{"compound": "BSb", "space_group": "F-43m", "method": "MS2", "cell volume (Z = 4) [Å³]": 144.0}